BaPtF (R-3m)
functional: r2SCAN
constant-volume heat capacity (Cv, 50 K): 30.0 J/(mol K)
constant-volume heat capacity (Cv, 100 K): 54.0 J/(mol K)
constant-volume heat capacity (Cv, 200 K): 68.4 J/(mol K)
constant-volume heat capacity (Cv, 298 K): 71.7 J/(mol K)
constant-volume heat capacity (Cv, 600 K): 74.1 J/(mol K)
constant-volume heat capacity (Cv, 1000 K): 74.4 J/(mol K)